First-principles data

According to DFT (r2SCAN), the (0001) surface of MnPdGe (P-62m) (ending in Pd3Ge2 over Mn3Ge and, on the other side, ending in Mn3Ge over Pd3Ge2) has an average surface energy of 1.37 J m⁻² and a mean direction-averaged surface stress (tensile positive) of 0.3 N/m.
At the DFT (r2SCAN) level, Zr2PdAu3 (P4mm) (remark: metallic, and in good metals electrons carry most of the heat) shows a B/G ratio of 2.87, a longitudinal acoustic velocity of 4.26 km/s, a transverse wave speed cT of 2.08 km/s, an average elastic wave velocity vm of 2.33 km/s, a θ_Debye of 264 K and a minimum lattice thermal conductivity κ_min of 0.67 W m⁻¹ K⁻¹.
According to r2SCANh, Ti4Sn14IrSbO40 (P-1) has a calculated band-gap energy of 1.53 eV.
At the DFT (r2SCAN) level, BaInIO6 (P312) shows a distance to the convex hull of 0.0 meV/atom, an E_coh per atom of 4.05 eV per atom, a volumetric mass density of 5.42 g/cm³ and an E_form (SOC) of -1.513 eV per atom.
According to r2SCAN+rVV10 with HSE06 band edges, a vacant gallium site (VGa) in gallium(II) sulfide (GaS) (P-6m2) (Wyckoff position 2h (1/3, 2/3, 0.42), at the chemical potential limit that most favours the defect) (remark: further charges may be stable) has a defect formation energy at the valence band maximum (q = +1) of 3.27 eV, a defect formation energy at the valence band maximum (q = 0) of 2.99 eV and a defect formation energy at the valence band maximum (q = -1) of 3.10 eV.
According to hybrid DFT (HSE06), Pb2ZnO2I2 (C2/m) has a calculated band-gap energy of 3.13 eV.
At the DFT (r2SCAN) level, HfCu2Ga3 (Cmmm) shows an unscreened intraband plasma energy of 5.90 eV, a smallest eigenvalue of the unscreened plasma frequency tensor of 4.36 eV, a lowest bulk plasmon energy of 15.19 eV, a total solar absorptance of an opaque surface of 39 %, a visible light transmittance of a 10 nm film of 20 % and a hyperbolic bandwidth of 0.00 eV.
At the r2SCAN+rVV10 level, amorphous (HfO2)0.87(Ta2O5)0.096(Al2O3)0.034 (remark: a learned potential made the glass) shows a specific mass of 8.98 g/cm³.
According to PET-OMat-S (machine-learned potential), PbBeZnSe3 (P3m1) has a stiffness matrix element C11 of 66.40 GPa, a stiffness matrix element C12 of 30.18 GPa, a stiffness matrix element C13 of 23.31 GPa, a stiffness matrix element C33 of 73.17 GPa and a stiffness matrix element C44 of -31.61 GPa.
According to r2SCAN+rVV10, the (311) surface of SiPF7 (P213) has a surface energy per unit area of 0.11 J m⁻².
At the DFT (r2SCAN) level, CaB2S4 (Pbcn) (evaluated at temperature T = 300 K) shows a phonon frequency at 90% of cumulative κ_lat (grain size 100 nm) of 430 1/cm.
At the r2SCAN+rVV10 level, Tl2ScPuSe4 (P2/m) shows a distance to the convex hull of 13 meV/atom, an E_coh per atom of 4.34 eV per atom, a volumetric mass density of 7.58 g/cm³ and an E_form (SOC) of -1.366 eV per atom.
According to hybrid DFT (HSE06), the Bi 4f7/2 XPS peak of Bi4As2Se3 (P-3m1) has a core-level-to-VBM binding energy difference of 156.01 eV.
At the SevenNet-0 (machine-learned potential) level, a neutral Eu vacancy in EuAgP (P63/mmc) (24-atom cell, from the pure elements) shows a formation energy of 2.78 eV.
According to DFT (r2SCAN), KNaSmNbO5 (P4/nmm) (at 300 K) has a κL along a of 3.3 W m⁻¹ K⁻¹, a κL,b of 3.3 W m⁻¹ K⁻¹ and a phonon thermal conductivity parallel to c of 2.1 W m⁻¹ K⁻¹.
According to DFT (LDA), the (110) face of Rb4Hg2O (C2/m) (12.3 Å thin film) has a work function of 2.02 eV.
At the r2SCAN+rVV10 with HSE06 band edges level, LaOCl(001) with a RuAl(110) overlayer shows a Schottky barrier Φn of 1.79 eV.
According to hybrid DFT (HSE06), the (001) face of Sc2V4O9 (P2/c) (terminated by V over 3 O and Sc, from the bulk band edges) has a surface IP of 4.91 eV.
According to DFT (r2SCAN), Ni4GeSi (Pnma) has an orbital-resolved DOS at EF for Ni 3d (eV⁻¹ per Ni atom) of 0.21, an orbital-resolved DOS at EF for Ge 4s (eV⁻¹ per Ge atom) of 0.037, an orbital-resolved DOS at EF for Ge 4p (eV⁻¹ per Ge atom) of 0.16 and an orbital-resolved DOS at EF for Si 3p (eV⁻¹ per Si atom) of 0.16.
At the r2SCAN shifted to the HSE06 gap level, La3BeScS7 (P6_3) shows a calculated onset–gap separation (E_onset − E_gap) of 0.06 eV, an energy at which direct absorption first reaches 10 per micrometre of 3.50 eV, an optical absorption coefficient for vertical transitions at a wavelength of 589 nm of 1.8 per μm and a limiting efficiency of a 0.5-micrometre-thick solar cell based on the direct absorption spectrum of 19.2 %.
According to r2SCAN+U+rVV10, NiAl2Cl8 (C2/c) (at 300 K) has a cubic force at classical thermal amplitudes (% of harmonic) of 19, a percentage share of four-phonon interactions in the scattering of heat-conducting phonons of 16 and a percent of lattice heat conduction due to interband phonon tunneling of 18.
According to DFT (LDA), BeAgVO4 (I-4) has a stiffness matrix element C33 of 111.3 GPa, a stiffness matrix element C44 of 26.05 GPa, a VRH Poisson's ratio of 0.353, a longitudinal sound velocity vl (polycrystalline) of 5.349 km/s, a transverse sound velocity vt of the polycrystalline aggregate of 2.551 km/s and a ΘD (elastic) of 371.5 K.
At the HSE03 level, Sn5S2Se2Te (R3m) (ε_biax = +2.4% in the (10-10) plane, all other strains zero) shows a mean biaxial stress (tension positive) of 1.657 GPa.
At the DD-r2SCANH level, LiAgB2O4 (I-4) shows a calculated minimum vertical band gap of 6.856 eV.
At the hybrid DFT (HSE06) level, magnesium carbonate (MgCO3) (P321) shows an optical permittivity ε_opt of 2.61, a n of 1.62, a n_max − n_min of 0.175, a reflectance R (hν < Eg) of 0.055 and an electronic polarizability of 3.93 Å³ per formula unit. Measurements on MgCO3 (magnesite, R-3c) find a size of the birefringence of 0.202 (single crystal, at 589 nm). Measurements on MgCO3 (trigonal) find a refractive index of 1.7 (at 589 nm, higher of two listed values).
At the r2SCAN+rVV10 level, Ba3MnUS6 (R-3c) shows a Mn quadrupolar coupling constant CQ (absolute value) of 10.0 MHz, a highest Mn NQR frequency of 3.00 MHz, a Vzz(S) of 1.04 ×10²¹ V/m², an asymmetry parameter of the electric field gradient at S of 0.66, a S quadrupolar coupling constant CQ (absolute value) of 1.75 MHz and a highest S NQR frequency of 0.933 MHz.
At the DFT (r2SCAN) level, ZnBeGe2N4 (I-4) (evaluated at temperature T = 300 K) shows a cubic force at classical thermal amplitudes (% of harmonic) of 13, a percentage share of four-phonon interactions in the scattering of heat-conducting phonons of 2 and a percent of lattice heat conduction due to interband phonon tunneling of 0.00.
At the HSE06 with spin–orbit coupling level, electrons in Ca3ZnO4 (Pmn21) shows a thermopower at 300 K for a doping level of 1e+18 cm⁻³ of -382 uV/K, a thermopower at 300 K for a doping level of 1e+19 cm⁻³ of -193 uV/K and a thermopower at 300 K for a doping level of 1e+20 cm⁻³ of -59 uV/K.
At the hybrid DFT (HSE06) level, CsCoHP3O10 (C2) shows a calculated Eg^dir of 2.98 eV.
At the DFT (r2SCAN) level, Hf6PtAu (Pm-3) shows a bandgap calculated with spin–orbit coupling (SOC) of 0.00 eV.
According to DFT (r2SCAN), CaNiIn2 (Cmcm) has a % change in a per 1% change in cell volume of 0.25, an axial strain εb (%) at a volume strain of 1% of 0.50 and a percent c-axis strain at 1% volumetric strain of 0.26.
According to DFT (r2SCAN), a gallium–nitrogen defect pair (GaAs–NAs) in ZB gallium arsenide (remark: at or just beyond a band edge in HSE06) has an ε(2+/+) − Ev of -0.23 eV.